First-principles data

Sb2Si3O9 (space group P63/m)
functional: r2SCAN+rVV10
valence-band hole effective mass within the ab plane: 2.6 m0
c-axis hole effective mass: 1.0 m0

Ba2CaAl2As4 (barium calcium aluminum arsenide) (space group C2/m), Ba-on-Ca antisite (Ba_{Ca}), in the growth that favours it most
functional: r2SCAN+rVV10 with HSE06 band edges
defect formation energy with EF halfway between the VBM and CBM: 0.96 eV

intermetallic Fe2Pd9Sn (space group P4/mmm)
functional: r2SCAN
saturation magnetization: 0.58 T
spin polarization at the Fermi level: -25 %

SrNiRu2O8 (strontium nickel ruthenium oxide) (space group C2/m)
functional: r2SCAN+U
enthalpy of formation: -1.43 eV atom⁻¹

RbC4O3SF9 (space group P21/c)
functional: r2SCAN+rVV10
conduction-band effective mass along a: 3.3 m0
electron effective mass me* along the b direction: 4.6 m0
effective electron mass along c*: 18 m0

RbSrCO3F (space group P-6m2)
functional: r2SCAN
number of 4p electrons per rubidium atom in filled states: 6.0
DOS-weighted average of E − E_VBM over occupied Rb 4p states: -9.16 eV
number of 2p electrons per carbon atom in filled states: 1.4
DOS-weighted average of E − E_VBM over occupied C 2p states: -5.55 eV
number of 2p electrons per oxygen atom in filled states: 4.9
DOS-weighted average of E − E_VBM over occupied O 2p states: -2.76 eV

La7Y5Nb4O28 (space group Pm)
functional: HSE06
computed electronic band gap: 4.47 eV

TiVCP (space group P63mc)
functional: r2SCAN
Ti-site Vzz: 0.72 ×10²¹ V/m²
EFG asymmetry (Ti): 0.00
absolute value of the nuclear quadrupole coupling constant of titanium: 4.28 MHz
highest zero-field quadrupole resonance frequency of the Ti nuclei: 0.916 MHz
V-site Vzz: -1.67 ×10²¹ V/m²
EFG asymmetry (V): 0.00

Ag5ZnF8 (silver zinc fluoride) (space group I-4)
functional: r2SCAN
number of 4d electrons per silver atom in filled states: 9.8
DOS-weighted average of E − E_VBM over occupied Ag 4d states: -1.49 eV
number of 3d electrons per zinc atom in filled states: 9.9
DOS-weighted average of E − E_VBM over occupied Zn 3d states: -4.47 eV
number of 2p electrons per fluorine atom in filled states: 5.7
DOS-weighted average of E − E_VBM over occupied F 2p states: -3.82 eV

SbBO3 (space group Cc)
functional: r2SCAN+rVV10
geometric thickness of one layer (without vdW radii): 1.04 Å
repeat distance per layer in the bulk: 3.18 Å
nearest atom-pair distance across the interlayer gap: 2.94 Å

Mn3Y2Te3O18 (space group P321)
functional: HSE06
computed E_gap with SO coupling: 4.01 eV

orthorhombic RuSb2 (110) covered by tetragonal FeNi (100)
functional: r2SCAN+rVV10
shortest nearest-neighbor distance across the interface: 2.36 Å
interface dipole potential step ΔV: 0.07 eV

La4N2Se3 (space group C2/m)
functional: r2SCAN+rVV10 and r2SCAN
Fröhlich coupling constant α for electrons: 1.92
electron polaron binding energy: 65 meV
electron polaron mass: 1.0 m0
mean LO phonon frequency ωLO: 34 meV

Bi (0001) bonded to ZrC (110)
functional: r2SCAN+rVV10
interfacial distance: 1.83 Å

SrLaPt2As2 (strontium lanthanum platinum arsenide) (space group P-3m1)
functional: r2SCAN
remark: metallic, and in good metals electrons carry most of the heat
κe (Wiedemann–Franz, 300 K): 30 W/(m·K)
B/G: 2.29
longitudinal sound velocity: 3.99 km s⁻¹
transverse elastic wave velocity vt: 2.09 km s⁻¹
average speed of sound: 2.34 km s⁻¹
Debye temperature: 244 K
glass limit of κ_lat: 0.56 W/(m·K)

Zn2BeO3 (zinc beryllium oxide) (space group Cc)
functional: r2SCAN
atomic volume: 9.8 Å³/atom